SnSr3O4 in Amm2, #38 was studied in vdW-DF2, where its volume equals 18 Å³/atom.

Within r2SCAN+U, AgCoF4 in P21/c is found to have an energy above hull of 0.0 meV/atom and a density of 5.34 g/cm³.

Within PBEsol, MnFe14Co in Cmmm (-1% uniaxial strain along [100]) is found to have a density of states within about 0.4 eV of the Fermi level of 0.990 states/eV per atom, a spin polarisation near the Fermi level of 31.08 %, a largest spin moment on one atom of 2.286 μB, an energy relative to the unstrained cell of 0.766 meV/atom and a uniaxial stress, positive in tension of -2.127 GPa.

A self-trapped hole in In2Zn3Se6 in R3, #146 was studied in r2SCAN+rVV10 (remark: no self-trapped carrier was found), where its trapping energy equals 0.00 eV.

Within r2SCAN+rVV10, I4/mcm Ni2B(101) on P-4m2 InGaP2(001) [zincblende (100)] (remark: this method failed a lab check: work of separation) is found to have a work of separation of 2.33 J/m².

LuScInF7 in Immm was studied in HSE06, where its calculated band gap equals 5.0 eV.

Within HSE06, a Ni_As center in silver thioarsenate in Pmn2_1, #31 is found to have a transition level above valence band (0/-1) of 0.52 eV, a transition level below conduction band (0/-1) of 1.04 eV, a transition level above valence band (-1/-2) of 1.02 eV and a transition level below conduction band (-1/-2) of 0.54 eV.

Within r2SCAN, ZrHf3N3 in I-43m, #217 is found to have an elastic constant (C11) of 352 GPa, an elastic constant (C12) of 157 GPa and an elastic constant (C44) of 127 GPa.

Within r2SCAN, AgPt8Fe2 in C2/m, #12 is found to have a field gradient Vzz (Fe) of -1.47 ×10²¹ V/m², a field gradient's asymmetry (Fe) of 0.25 and a field gradient Vzz (Ag) of -1.73 ×10²¹ V/m².

Th2S3-type Ti2O3 in Pnma was studied in HSE06, where its sizes of the largest moments within atomic spheres (Ti) equals 0.49 μB.

Within r2SCAN+rVV10, BaHgSnTe4 in Fdd2 is found to have a net magnetic moment of 0.0 μB/atom.

Sr3Pt8Au in R3m was studied in r2SCAN, where its colour CIELAB (L*) equals 80, its colour CIELAB (a*) equals 1, its colour CIELAB (b*) equals 5 and its colour CIELAB (C*) equals 5.